DFT results

Ca₂PO₃N (Pnma, orthorhombic)
functional: r2SCAN
cell volume (Z = 4): 345.2 Å³